{"formula": "tetragonal Bi4I2Ru", "sg": "I4/m, No. 87", "xc": "r²SCAN with spin-orbit coupling", "E_inv (r2SCAN, negative for inverted bands) [eV]": 0.65}
{"formula": "tetragonal AuGaTe2", "sg": "I-42d, No. 122", "xc": "r²SCAN with spin-orbit coupling", "E_inv (r2SCAN, negative for inverted bands) [eV]": -0.36}